{"compound": "tetragonal As2 Ba1 Ni1 Pd1", "space_group": "I-4m2", "method": "r²SCAN", "DOS(EF) [per eV per atom]": 0.69}
{"compound": "La2PdAu4Ga3", "space_group": "P-4m2", "method": "r²SCAN", "DOS(EF) [per eV per atom]": 0.56}